Formula  Space group  Theory  Result
YCsGeSe<sub>3</sub>  P2<sub>1</sub>/m  r²SCAN+SOC  spin splitting of the valence band 0.00 meV; valence-band linear Rashba/Dresselhaus spin-splitting coefficient 0.00 eV Å; CB spin splitting 0.00 meV; spin-splitting coefficient α for conduction electrons 0.00 eV Å
CaTl<sub>2</sub>Br<sub>8</sub>  C2/m  r²SCAN+SOC  spin splitting of the valence band 0.00 meV; valence-band linear Rashba/Dresselhaus spin-splitting coefficient 0.00 eV Å; CB spin splitting 0.00 meV; spin-splitting coefficient α for conduction electrons 0.00 eV Å
MgPbLi<sub>2</sub>Cl<sub>6</sub>  R3  r²SCAN+SOC  spin splitting of the valence band 17 meV; CB spin splitting 130 meV
Y2CrO6  I-42m  r²SCAN+SOC  spin splitting of the valence band 0.00 meV; CB spin splitting 0.00 meV
YLu<sub>7</sub>O<sub>12</sub>  I2<sub>1</sub>2<sub>1</sub>2<sub>1</sub>  r²SCAN+SOC  spin splitting of the valence band 4 meV; valence-band linear Rashba/Dresselhaus spin-splitting coefficient 0.08 eV Å; CB spin splitting 0.00 meV
C9H6N2O2S  P-1  r²SCAN+SOC  spin splitting of the valence band 0.00 meV; valence-band linear Rashba/Dresselhaus spin-splitting coefficient 0.00 eV Å; CB spin splitting 0.00 meV; spin-splitting coefficient α for conduction electrons 0.00 eV Å
KAuSe<sub>2</sub>O<sub>8</sub>  C2/m  r²SCAN+SOC  spin splitting of the valence band 0.00 meV; valence-band linear Rashba/Dresselhaus spin-splitting coefficient 0.00 eV Å; CB spin splitting 0.00 meV; spin-splitting coefficient α for conduction electrons 0.00 eV Å
TaOF3  Cmcm  r²SCAN+SOC  spin splitting of the valence band 0.00 meV; valence-band linear Rashba/Dresselhaus spin-splitting coefficient 0.00 eV Å; CB spin splitting 0.00 meV; spin-splitting coefficient α for conduction electrons 0.00 eV Å
C<sub>11</sub>H<sub>20</sub>AuClN<sub>4</sub>O  P-1  r²SCAN+SOC  spin splitting of the valence band 0.00 meV; valence-band linear Rashba/Dresselhaus spin-splitting coefficient 0.00 eV Å; CB spin splitting 0.00 meV; spin-splitting coefficient α for conduction electrons 0.00 eV Å
Na2BiAsSe4  P2/m  r²SCAN+SOC  spin splitting of the valence band 0.00 meV; valence-band linear Rashba/Dresselhaus spin-splitting coefficient 0.00 eV Å; CB spin splitting 0.00 meV; spin-splitting coefficient α for conduction electrons 0.00 eV Å
PaCs<sub>2</sub>SeI<sub>5</sub>  I4mm  r²SCAN+SOC  spin splitting of the valence band 0.00 meV; valence-band linear Rashba/Dresselhaus spin-splitting coefficient 0.08 eV Å; CB spin splitting 9 meV; spin-splitting coefficient α for conduction electrons 0.05 eV Å
SrRaP<sub>6</sub>  Cm  r²SCAN+SOC  spin splitting of the valence band 7 meV; CB spin splitting 0.00 meV; spin-splitting coefficient α for conduction electrons 0.07 eV Å